formula; space group; case; theory; frequency below which heat is carried (50%) [cm-1]; frequency below which heat is carried (90%) [cm-1]
A15 Mo₃Al; -; at 600 K; r2SCAN meta-GGA; 110; 201
Nb₄N₅; I4/m; at 600 K; r2SCAN meta-GGA; 94; 210
Zn₂Ni₃O₈; P6₃mc; at 300 K; r2SCAN+U; 77; 247
BaSr₂S₃; Immm; at 300 K; r2SCAN+rVV10; 50; 124
LiCdSb; F4̄3m; at 300 K; r2SCAN+rVV10; 36; 60
CuMn2(PO4)3; P-1; at 300 K; r2SCAN+U; 92; 351
Sr2SnO4; Pbam; at 600 K; r2SCAN meta-GGA; 60; 185
alpha-NbO(PO₄); -; at 300 K; r2SCAN meta-GGA; 92; 348
Al₂(Se₂O₅)(SeO₃)₂; Pc; at 600 K; r2SCAN meta-GGA; 43; 172
Mg₆CdZnO₈; P4/mmm; at 600 K; r2SCAN meta-GGA; 65; 295
Fe₂VAl; Fm3̄m; at 600 K; r2SCAN meta-GGA; 204; 306
tetragonal LiYbF₄; -; at 600 K; r2SCAN meta-GGA; 46; 212
SrMn(BO3)2; R-3; at 600 K; r2SCAN+U; 74; 324
monoclinic FeNbO4; P2/c; at 300 K; r2SCAN+U; 86; 267
Mn₂VSe₆; C2/m; at 600 K; r2SCAN+rVV10; 41; 91
alpha-Zr; -; at 600 K; r2SCAN meta-GGA; 111; 149
hexagonal BaBr₂; -; at 300 K; r2SCAN+rVV10; 34; 110
MgTiNi₂Sb₂; I4̄2d; at 300 K; r2SCAN meta-GGA; 71; 116
SrMgBiF; P4/nmm; at 300 K; r2SCAN+rVV10; 46; 201
HfO₂; Pmn2₁; at 600 K; r2SCAN meta-GGA; 75; 349
BaB₂S₄; P2₁/c; at 600 K; r2SCAN meta-GGA; 42; 303
beta-NaGaO₂; -; at 300 K; r2SCAN meta-GGA; 62; 178
Ni₄GeSi₃; P2₁/m; at 300 K; r2SCAN meta-GGA; 73; 147
Mg₂FeF₆; P4₂/mnm; at 600 K; r2SCAN+U; 101; 260